- PtIrW₂ (No. 47): r2SCAN meta-GGA (remark: metallic, and in good metals electrons carry most of the heat) κe (Wiedemann–Franz, 300 K) 37 W/(m K), B/G ratio 1.81, speed of sound (longitudinal) 5.31 km s⁻¹, shear sound velocity 2.99 km s⁻¹, average elastic wave velocity vm 3.33 km s⁻¹, Debye temperature TD 401 K, κ_min 1.0 W/(m K)
- orthorhombic ZnSiN2 (Pna21): r2SCAN meta-GGA (remark: signs depend on the cell's orientation) lattice contribution to the linear electro-optic coefficient r13 -0.43 pm/V, lattice contribution to the linear electro-optic coefficient r42 -0.15 pm/V, lattice contribution to the linear electro-optic coefficient r23 -0.46 pm/V, lattice contribution to the linear electro-optic coefficient r51 -0.18 pm/V, lattice contribution to the linear electro-optic coefficient r33 0.42 pm/V
- Ba2LaTi2O7 (I4/mmm): r2SCAN+U magnetic moment per atom 0.00 μ_B/atom
- Pd₆Mg₂P (No. 71): r2SCAN, for the best-conducting or the mean polarisation (remark: above a zero of ε1 at 6.12 eV that is too damped to count) energy of the lowest-lying plasmon mode for the most conducting or the mean polarization 16.52 eV
- MoTeSe (No. 187): r2SCAN+rVV10 shifted to the HSE06 gap computed absorption onset energy minus bandgap 0.70 eV, absorption threshold for vertical transitions at α = 10 μm⁻¹ 1.58 eV, linear absorption coefficient (direct transitions, 589 nm) 19 per μm, theoretical maximum power conversion efficiency of a 0.5 μm thick solar cell from direct absorption 15.0 %
- RhNi₄Ta (No. 216): r2SCAN meta-GGA magnitude of the Ni spin magnetic moment with spin-orbit coupling 0.40 μ_B, magnitude of the Rh spin magnetic moment with spin-orbit coupling 0.42 μ_B, total spin magnetization with SOC 1.71 μB per formula unit
- ZnCdS₂ (No. 115), +0.8% uniaxial strain along [001]: MS1 computed band gap Eg 1.88 eV
- Ba2Pt3AuGe4 (P-4m2): r2SCAN meta-GGA per-atom electron population of the occupied Ba(5p) states 6.0, normalized first moment of the occupied Ba 5p projected density of states about EF -13.15 eV, per-atom electron population of the occupied Pt(5d) states 9.1, normalized first moment of the occupied Pt 5d projected density of states about EF -3.42 eV, per-atom electron population of the occupied Au(5d) states 9.6, normalized first moment of the occupied Au 5d projected density of states about EF -5.06 eV
- EuFeTeO6 (P-31c): r2SCAN+U density of states effective mass for electrons 10 m_0, NC (300 K) 7.9e+20 per cm³, energy separation to the next conduction band of the same spin 0.00 eV, energy separation to the opposite-spin conduction band minimum 2.07 eV, hole effective mass mh* 3.4 m_0, density-of-states mass md* for holes 3.8 m_0
- C₇H₁₀AgClN₂O₄ (No. 2): r2SCAN+rVV10 energy above hull (E_hull) 535 meV per atom, cohesive energy Ec 4.24 eV/atom, density 2.30 g/cm³
- AlCo₉La₂ (No. 65): r2SCAN meta-GGA ħω_p 3.32 eV, r.m.s. Fermi speed 2.85 ×10⁵ m/s, ρλ 15.9 ×10⁻¹⁶ Ω m², smallest principal plasma frequency 3.26 eV, ωp,max 3.45 eV, resistivity scaling figure of merit ρλ for the best axis 14.4 ×10⁻¹⁶ Ω m²
- monoclinic ZrO₂, V_O–C_O center: r2SCAN meta-GGA (remark: C_O–v_O(+8) is lower with its parts further apart; the host may rearrange around C_O–v_O(+8); C_O–v_O(+8) may not be converged) metastable charge-state transition level (8+/7+) referenced to the VBM 2.05 eV
- Mg₂RaSe₃ (No. 71): r2SCAN+rVV10 dNN(Mg–Se) 2.58 Å, dNN(Ra–Se) 3.49 Å
- As₆Ge₁₆S₆₈Sb₁₀ glass: r2SCAN+rVV10 (remark: a learned potential made the glass) isochoric specific heat capacity from harmonic phonons at 100 K 0.267 J g⁻¹ K⁻¹, isochoric specific heat capacity from harmonic phonons at 150 K 0.346 J g⁻¹ K⁻¹, isochoric specific heat capacity from harmonic phonons at 200 K 0.395 J g⁻¹ K⁻¹, isochoric specific heat capacity from harmonic phonons at 250 K 0.425 J g⁻¹ K⁻¹, isochoric specific heat capacity from harmonic phonons at 300 K 0.445 J g⁻¹ K⁻¹, isochoric specific heat capacity from harmonic phonons at 400 K 0.466 J g⁻¹ K⁻¹
- Rb₃Fr₂F₆ (No. 12): HSE06 hybrid DFT computed Eg (one spin channel) 7.53 eV
- 3R-WS2 (R3m), W vacancy: r2SCAN+rVV10 with HSE06 band edges (remark: further charges may be stable) ZPL position for hole capture by a center of charge -2 0.81 eV, lattice relaxation energy for hole capture by the -2 charge state 0.05 eV, luminescence band maximum for radiative capture of a hole by the defect with charge -2 0.76 eV, emission bandwidth at 300 K for hole capture by a center of charge -2 0.12 eV
- CrSrSeO₆ (No. 5): r2SCAN meta-GGA B/G ratio 2.32, speed of sound (longitudinal) 6.28 km s⁻¹, shear sound velocity 3.29 km s⁻¹, average elastic wave velocity vm 3.68 km s⁻¹, Debye temperature TD 470 K, κ_min 1.3 W/(m K)
- IrRuLaBa₃O₉ (No. 186): r2SCAN meta-GGA per-atom electron population of the occupied Ru(4d) states 5.6, VBM-referenced center of mass of the occupied Ru 4d partial DOS -5.07 eV, per-atom electron population of the occupied Ir(5d) states 6.6, VBM-referenced center of mass of the occupied Ir 5d partial DOS -3.81 eV, per-atom electron population of the occupied O(2p) states 4.9, VBM-referenced center of mass of the occupied O 2p partial DOS -3.53 eV
- PuK₂RbF₆ (No. 14): r2SCAN+U magnitude of the K quadrupole coupling constant 2.71 MHz, K NQR frequency ν_NQR (highest line) 1.50 MHz
- W₂K₃Br₉ (No. 176): HSEsol magnetic moment per atom 0.00 μ_B/atom
- Na2Ga2GeS6 (Fdd2), holes: r2SCAN+SOC Seebeck coefficient (1e+18 cm⁻³ doping, 900 K) 799 μV/K, Seebeck coefficient (1e+19 cm⁻³ doping, 900 K) 601 μV/K, Seebeck coefficient (1e+20 cm⁻³ doping, 900 K) 404 μV/K, Seebeck coefficient (1e+21 cm⁻³ doping, 900 K) 214 μV/K
- AlGa₂B₂N₅ (No. 44), +1.8% shear strain between [010] and [001]: HSE06 hybrid DFT computed band gap Eg 4.21 eV
- tetragonal Mn₃Ge (No. 139): r2SCAN meta-GGA ħω_p 3.78 eV, r.m.s. Fermi speed 3.84 ×10⁵ m/s, ρλ 13.9 ×10⁻¹⁶ Ω m², smallest principal plasma frequency 3.66 eV, ωp,max 3.84 eV, resistivity scaling figure of merit ρλ for the best axis 13.5 ×10⁻¹⁶ Ω m²
- SnNi₆Sb (No. 25): r2SCAN meta-GGA mean atoms-in-molecules (AIM) basin volume for Ni 11.4 Å³, mean atoms-in-molecules (AIM) basin volume for Sn 15.1 Å³, mean atoms-in-molecules (AIM) basin volume for Sb 16.4 Å³